Calculated properties

[PET-OMat-S (machine-learned potential)] RhW3 [Fm-3m, no. 225]: elastic stiffness c11 = 243.5 GPa, elastic stiffness c12 = 270.1 GPa, elastic stiffness c44 = 125.4 GPa
[HSE06] inverse spinel NiFe2O4 [Imma] (remark: in the model cell's axes, which needn't be the real crystal's): elastic stiffness c11 = 326 GPa, elastic stiffness c12 = 127 GPa, elastic stiffness c13 = 152 GPa, elastic stiffness c33 = 278 GPa, elastic stiffness c44 = 89.0 GPa, elastic stiffness c66 = 63.5 GPa
[r2SCAN] Hf2AgN3 [P-3m1, no. 164] (remark: doubtful: the cell is unstable against strain in DFT): elastic stiffness c11 = 383.5 GPa, elastic stiffness c12 = 152.4 GPa, elastic stiffness c13 = 90.22 GPa, elastic stiffness c33 = 212.5 GPa, elastic stiffness c44 = -40.42 GPa
[SevenNet-l3i5 (machine-learned potential)] AuLi2I [Fm-3m, no. 225]: elastic stiffness c11 = 41.32 GPa, elastic stiffness c12 = 9.84 GPa, elastic stiffness c44 = -13.61 GPa